Calculated properties

1. MgZnP2S6 [#163]: HSE06+D3 net magnetic moment 0.00 μB/formula unit
2. HfNi3Au2 [#31]: r2SCAN meta-GGA net magnetic moment 0.00 μB/formula unit
3. Mg2InSbN4 [Pc]: r2SCAN meta-GGA net magnetic moment 0.00 μB/formula unit
4. TaMnAl2 [P4/mmm]: PBEsol+SOC (remark: another spin order may be lower) net magnetic moment 1.99 μB/formula unit
5. KS2O3 [Cc]: r2SCAN+rVV10 net magnetic moment 0.00 μB/formula unit
6. CsTl2Cl3 [P-3m1]: DFT (PBE) net magnetic moment 0.00 μB/formula unit
7. Sr2RuTiO6 [P4/mmm]: TPSS (remark: doubtful; other calculations of this phase find no net moment) net magnetic moment 0.72 μB/formula unit
8. AgYTe2 [#113]: r2SCAN meta-GGA net magnetic moment 0.00 μB/formula unit
9. CaIr2O5 [#136]: r2SCAN meta-GGA net magnetic moment 1.79 μB/formula unit
10. MnCrTeSeBr [#62]: r2SCAN meta-GGA net magnetic moment 8.0 μB/formula unit
11. Ba3PdMnO6 [#167]: r2SCAN meta-GGA (remark: another spin order may be lower) net magnetic moment 5.00 μB/formula unit
12. Hf10Ta2Be4CdSi8Te4 [#12]: r2SCAN+rVV10 net magnetic moment 0.00 μB/formula unit
13. stannite-type copper cobalt tin sulfide: optB88-vdW (remark: in its own antiferromagnetic order) net magnetic moment 0.00 μB/formula unit
14. ScCuIn2 [#63]: r2SCAN+rVV10 net magnetic moment 0.00 μB/formula unit
15. Mo3ZnSi5 [I4mm]: r2SCAN meta-GGA net magnetic moment 0.64 μB/formula unit
16. TlMnGe2Cl8 [P-1]: r2SCAN+U+rVV10 net magnetic moment 0.00 μB/formula unit
17. WCl3 [C2/m]: r2SCAN+U+rVV10 net magnetic moment 0.00 μB/formula unit
18. Ba14Ag14Sb13N [#143]: HSEsol net magnetic moment 0.00 μB/formula unit
19. siderite (iron carbonate): DFT (PBE) (remark: other calculations of this phase find no net moment) net magnetic moment 4.0 μB/formula unit
20. La2MnVO6 [#225]: DFT (PBEsol) (remark: not the ground state; doubtful) net magnetic moment 2.15 μB/formula unit
21. ScTa3 [#123]: r2SCAN meta-GGA (remark: the magnetic order is undecided) net magnetic moment 0.10 μB/formula unit
22. Ca2BN2 [R-3m]: r2SCAN meta-GGA net magnetic moment 0.00 μB/formula unit
23. CoPtF6 [R-3]: PBEsol+U net magnetic moment 3.00 μB/formula unit
24. KMnSbF6 [#12]: r2SCAN+rVV10 (remark: the magnetic order is undecided) net magnetic moment 5.00 μB/formula unit